DFT results

Q: What does r²SCAN+rVV10 give for Ca4La2Bi3O2 (I4/mmm)?
A: The formation energy relative to the convex hull is 30 meV/atom, the cohesive energy of the solid is 4.70 eV atom⁻¹, the electronic density of states at the Fermi level N(E_F) is 0.28 per eV per atom, the unrenormalised electronic heat capacity coefficient is 7.2 mJ/(mol K²), the density is 6.20 g/cm3 and the E_form (SOC) is -1.896 eV atom⁻¹.

Task: estimate the r2SCAN result for Ni3Si4 (R-3m).
Answer: formation energy relative to the convex hull 48 meV/atom, cohesive energy of the solid 5.04 eV atom⁻¹, electronic density of states at the Fermi level N(E_F) 0.30 per eV per atom, unrenormalised electronic heat capacity coefficient 4.97 mJ/(mol K²) and density 5.36 g/cm3